Simulation summary

r2SCAN meta-GGA predicts that Zr3TiN5 (Cm) has a cell volume V (18 atoms) of 225.7 Å³ and a volume per atom of 12.54 Å³.

DFT (PBEsol) gives hcp Ni (P63/mmc) a unit cell volume of 20.83 Å³ and a number of atoms in the cell of 2.

r2SCAN+rVV10 predicts that Al5P3AsSb (No. 160) has a volume of the conventional unit cell (hexagonal axes) of 674.0 Å³ and a number of formula units Z of 3.

PET-MAD-S 1.6 (machine-learned potential) predicts that Sc4IrCuZn2 (No. 166) has a unit cell volume (hexagonal axes) of 421.0 Å³, a number of atoms in the cell of 24 and a volume per atom of 17.54 Å³.

DFT (PBEsol) predicts that HfTiFe3Sb2 (No. 160) has a volume of the conventional unit cell (hexagonal axes, 21 atoms) of 318.5 Å³ and a volume per atom of 15.17 Å³.

r2SCAN meta-GGA gives Ca2AuN (Cmcm) a unit-cell volume (16 atoms) of 314.6 Å³.

DFT (PBEsol) gives A15 vanadium-gallium a unit cell volume (Z = 2) of 105.5 Å³ and a volume per atom of 13.18 Å³.

DFT (PBEsol) predicts that Ti2W3C2N3 (No. 187) has a conventional cell volume of 100.4 Å³ and a number of atoms in the cell of 10.

r2SCAN meta-GGA gives MgRhPt2 (P4/mmm) a unit cell volume of 59.36 Å³ and a number of atoms in the cell of 4.

PET-OMAD-S+D3(BJ) (machine-learned potential) gives magnesium orthovanadate (No. 166) a unit cell volume (hexagonal axes, Z = 3) of 417.2 Å³.

SevenNet-l3i5 (machine-learned potential) gives Mo3Ni2Al4 (No. 21) a unit cell volume of 257.6 Å³ and a number of atoms in the cell of 18.

r2SCAN meta-GGA predicts that InGaSb2 (No. 166) has a conventional cell volume (hexagonal axes) of 310.8 Å³ and a number of formula units Z of 3.

r2SCAN meta-GGA gives Sc5Ge2 (No. 62) a cell volume of 1224 Å³ and a number of atoms in the cell of 56.

HSE06+D3 predicts that Cr23C6 (Fm-3m) has a cell volume V (Z = 4) of 1331 Å³.

r2SCAN meta-GGA gives Fr2TcF7 (No. 15) a unit-cell volume of 776.4 Å³ and a number of formula units Z of 4.

r2SCAN+U predicts that NiGeWO6 (No. 113) has a volume of the unit cell of 184.5 Å³ and a number of atoms in the cell of 18.

Stillinger-Weber (force field) gives wurtzite cadmium telluride (No. 186) a conventional cell volume (Z = 2) of 137.7 Å³.

r2SCAN meta-GGA predicts that scheelite-type strontium tungstate has a volume of the unit cell (24 atoms) of 352.3 Å³ and a volume per atom of 14.68 Å³.

PET-OMAD-S (machine-learned potential) predicts that NbVRu4Zn2 (P4/mmm) has a conventional cell volume (8 atoms) of 109.4 Å³.

DFT (PBEsol) gives FeCr2S4 (C2/m) a cell volume V (Z = 2) of 180.6 Å³.

r2SCAN meta-GGA predicts that NbVN2 (Pmm2) has a conventional cell volume of 38.91 Å³ and a number of formula units Z of 1.

mBEEF gives Rb4PdPtH4 (Cmmm) a volume of the conventional unit cell of 497.3 Å³ and a number of formula units Z of 2.

r2SCAN meta-GGA predicts that Tl2CdSiS4 (No. 121) has a unit cell volume (16 atoms) of 397.0 Å³.

r2SCAN+rVV10 gives GeClF2 (No. 140) a cell volume V of 285.4 Å³ and a number of formula units Z of 4.